Simulation summary

Within PET-OMat-S (machine-learned potential), Hf<sub>2</sub>NbSb (space group P4/mmm) is found to have an elastic constant C44 of 58.62 GPa, a Poisson's ratio (Hill average) of 0.291, a longitudinal speed of sound in a polycrystal of 4.250 km/s, a transverse speed of sound in a polycrystal of 2.308 km/s and an elastic Debye temperature of 278.4 K.
Within r2SCAN+U, CoAuO<sub>2</sub> (space group P6<sub>3</sub>/mmc) is found to have a gap slope with pressure of -2.1 meV/GPa, a calculated gap slope with log volume of 0.45 eV, a calculated least direct gap slope with log volume of -1.01 eV and a hydrostatic bulk modulus of 209 GPa.